At the r2SCAN+rVV10 with HSE06 band edges level, the 2D heterostructure WSTe/Mo<sub>0.25</sub>W<sub>0.75</sub>Se<sub>2</sub> shows a conduction band step from the bottom layer to the top layer of 0.559 eV.
At the r2SCAN+rVV10 with HSE06 band edges level, the 2D heterostructure MoSeS/HfSeS shows a conduction band step from the bottom layer to the top layer of 0.366 eV.
According to r2SCAN+rVV10 with HSE06 band edges, the 2D heterostructure PtTeS/MoTe<sub>2</sub> (remark: unreliable, as it has next to no gap) has a conduction band step from the bottom layer to the top layer of -1.16 eV.
According to r2SCAN+rVV10 with HSE06 band edges, PtTe2 on GaGeTe has a conduction band step from the bottom layer to the top layer of -0.106 eV.
According to r2SCAN+rVV10 with HSE06 band edges, InOCl on MoSi2N4 has a conduction band step from the bottom layer to the top layer of -0.935 eV.
At the r2SCAN+rVV10 with HSE06 band edges level, the 2D heterostructure GaS/MgAl<sub>2</sub>S<sub>4</sub> shows a conduction band step from the bottom layer to the top layer of -0.598 eV.
At the r2SCAN+rVV10 with HSE06 band edges level, the 2D heterostructure PtSe<sub>2</sub>/MoTeS shows a conduction band step from the bottom layer to the top layer of 0.588 eV.
According to r2SCAN+rVV10 with HSE06 band edges, the 2D heterostructure HfNBr/SnSb<sub>2</sub>Te<sub>4</sub> has a conduction band step from the bottom layer to the top layer of 0.375 eV.
According to r2SCAN+rVV10 with HSE06 band edges, the 2D heterostructure Mo<sub>0.5</sub>W<sub>0.5</sub>Te<sub>2</sub>/PtSe<sub>2</sub> has a conduction band step from the bottom layer to the top layer of 0.327 eV.
According to r2SCAN+rVV10 with HSE06 band edges, the 2D heterostructure InOBr/GaS has a conduction band step from the bottom layer to the top layer of -0.776 eV.
At the r2SCAN+rVV10 with HSE06 band edges level, the 2D heterostructure HfSe<sub>2</sub>/ZrSe<sub>2</sub> shows a conduction band step from the bottom layer to the top layer of 0.154 eV.
At the r2SCAN+rVV10 with HSE06 band edges level, the 2D heterostructure WSSe/PtSSe shows a conduction band step from the bottom layer to the top layer of 0.536 eV.
According to r2SCAN+rVV10 with HSE06 band edges, HfSeS on ZrS2 has a conduction band step from the bottom layer to the top layer of 0.278 eV.
According to r2SCAN+rVV10 with HSE06 band edges, TiNBr on MoSe2 (remark: unreliable, as it has next to no gap) has a conduction band step from the bottom layer to the top layer of -1.531 eV.
At the r2SCAN+rVV10 with HSE06 band edges level, InOBr on Bi2Se3 shows a conduction band step from the bottom layer to the top layer of 1.13 eV.
According to r2SCAN+rVV10 with HSE06 band edges, the 2D heterostructure BiOCl/ZnPS<sub>3</sub> has a conduction band step from the bottom layer to the top layer of -1.35 eV.
According to r2SCAN+rVV10 with HSE06 band edges, the 2D heterostructure PtTeSe/SnSe<sub>2</sub> has a conduction band step from the bottom layer to the top layer of 0.560 eV.
According to r2SCAN+rVV10 with HSE06 band edges, the 2D heterostructure PtSeTe/WSeTe has a conduction band step from the bottom layer to the top layer of -0.434 eV.
At the r2SCAN+rVV10 with HSE06 band edges level, the 2D heterostructure WSi<sub>2</sub>N<sub>4</sub>/SnS<sub>2</sub> shows a conduction band step from the bottom layer to the top layer of 1.961 eV.
At the r2SCAN+rVV10 with HSE06 band edges level, the 2D heterostructure LaOCl/PbFI shows a conduction band step from the bottom layer to the top layer of 2.06 eV.